First-principles data

orthorhombic GaLiF4 (No. 65) was studied in r²SCAN, where its electron DOS mass mde equals 0.64 m_e, its conduction band effective density of states Nc at 300 K equals 1.3e+19 per cm³, its E_CB2 − E_CB1 equals 4.38 eV, its mh* equals 4.0 m_e, its density-of-states mass md* for holes equals 3.7 m_e and its VB effective density of states at 300 K equals 1.8e+20 per cm³.
tetragonal Re2W3Hf2 (No. 139) was studied in r²SCAN, where its B0 equals 249 GPa.
trigonal Al7Zn2 (No. 162) was studied in r²SCAN, where its 3d orbital population per Zn atom (occupied states) equals 9.9, its centre of gravity of the occupied Zn 3d states with respect to the Fermi energy equals -7.94 eV, its 3p orbital population per Al atom (occupied states) equals 2.3 and its centre of gravity of the occupied Al 3p states with respect to the Fermi energy equals -4.53 eV.
Within r2SCAN with HSE06 band edges, crystalline Tc3Nb on amorphous ZrO2 (remark: a learned potential made the glass; doubtful) is found to have a hole Schottky barrier of 3.886 eV.